| Compound | Space group | Method | Result |
|---|---|---|---|
| GaEu2O3F | No. 129 | r²SCAN | E_hull 92 meV per atom; E_coh 5.32 eV atom⁻¹; Fermi-level density of states 0.22 per eV per atom; γ_bare 3.64 mJ/(mol K²); density 7.68 g/cm³ |
| PbAcCu2F8 | I-4 | r2SCAN+U | E_hull 121 meV per atom; Fermi-level density of states 0.86 per eV per atom; γ_bare 24.2 mJ/(mol K²); density 6.31 g/cm³; energy of formation including the spin-orbit interaction -2.730 eV atom⁻¹ |
| intermetallic Ba2Sr3Zn2 | No. 65 | r²SCAN | E_hull 25 meV per atom; E_coh 1.87 eV atom⁻¹; Fermi-level density of states 1.03 per eV per atom; γ_bare 16.94 mJ/(mol K²); density 3.70 g/cm³ |
| nickel tin arsenide Ni5SnAs2 | No. 71 | r²SCAN | E_hull 34 meV per atom; E_coh 4.25 eV atom⁻¹; Fermi-level density of states 0.64 per eV per atom; γ_bare 12.08 mJ/(mol K²); density 8.70 g/cm³; energy of formation including the spin-orbit interaction -0.220 eV atom⁻¹ |
| intermetallic Mg3In | No. 139 | r²SCAN | E_hull 15 meV per atom; E_coh 1.98 eV atom⁻¹; Fermi-level density of states 0.37 per eV per atom; γ_bare 3.48 mJ/(mol K²); density 3.48 g/cm³ |
| LaFeAl11 | C2/m | r²SCAN | E_hull 31 meV per atom; E_coh 3.89 eV atom⁻¹; Fermi-level density of states 0.40 per eV per atom; γ_bare 12.1 mJ/(mol K²); density 3.71 g/cm³ |
| intermetallic CaPt3Ga4 | No. 123 | r²SCAN | E_hull 45 meV per atom; E_coh 4.60 eV atom⁻¹; Fermi-level density of states 0.42 per eV per atom; γ_bare 8.00 mJ/(mol K²); density 10.16 g/cm³; energy of formation including the spin-orbit interaction -0.771 eV atom⁻¹ |
| Ru3MgLa2Sr2O12 | No. 14 | r²SCAN | E_hull 20 meV per atom; E_coh 5.75 eV atom⁻¹; Fermi-level density of states 0.14 per eV per atom; γ_bare 6.4 mJ/(mol K²); density 6.61 g/cm³ |
| intermetallic Y2Pd3CuSn4 | No. 115 | r²SCAN | E_hull 52 meV per atom; E_coh 4.40 eV atom⁻¹; Fermi-level density of states 0.42 per eV per atom; γ_bare 9.9 mJ/(mol K²); density 8.07 g/cm³; energy of formation including the spin-orbit interaction -0.648 eV atom⁻¹ |
| strontium neptunium arsenide SrNpAs2 | No. 166 | r2SCAN+rVV10 | E_hull 0.0 meV per atom; E_coh 4.59 eV atom⁻¹; Fermi-level density of states 0.32 per eV per atom; γ_bare 3.00 mJ/(mol K²); density 7.09 g/cm³; energy of formation including the spin-orbit interaction -1.332 eV atom⁻¹ |
| Zr4IrC2 | Cmcm | r²SCAN | E_hull 50 meV per atom; E_coh 7.32 eV atom⁻¹; Fermi-level density of states 0.34 per eV per atom; γ_bare 5.67 mJ/(mol K²); density 8.45 g/cm³; energy of formation including the spin-orbit interaction -0.873 eV atom⁻¹ |
| molybdenum cobalt silicide MoCoSi | No. 62 | r²SCAN | E_hull 19 meV per atom; E_coh 5.41 eV atom⁻¹; Fermi-level density of states 0.52 per eV per atom; γ_bare 3.66 mJ/(mol K²); density 8.13 g/cm³ |
| barium europium molybdenum oxide Ba2EuMoO6 | No. 225 | r²SCAN | E_hull 7 meV per atom; E_coh 5.81 eV atom⁻¹; Fermi-level density of states 0.35 per eV per atom; γ_bare 8.1 mJ/(mol K²); density 6.65 g/cm³ |
| intermetallic TaNb14Mo | No. 123 | r²SCAN | E_hull 12 meV per atom; E_coh 6.49 eV atom⁻¹; Fermi-level density of states 1.31 per eV per atom; γ_bare 49.6 mJ/(mol K²); density 9.17 g/cm³; energy of formation including the spin-orbit interaction -0.014 eV atom⁻¹ |
| intermetallic NbVNi2 | No. 123 | r²SCAN | E_hull 105 meV per atom; E_coh 5.22 eV atom⁻¹; Fermi-level density of states 0.83 per eV per atom; γ_bare 7.84 mJ/(mol K²); density 8.40 g/cm³ |
| intermetallic Ca2Pt3CuGa4 | No. 115 | r²SCAN | E_hull 13 meV per atom; E_coh 4.46 eV atom⁻¹; Fermi-level density of states 0.46 per eV per atom; γ_bare 10.8 mJ/(mol K²); density 9.03 g/cm³; energy of formation including the spin-orbit interaction -0.794 eV atom⁻¹ |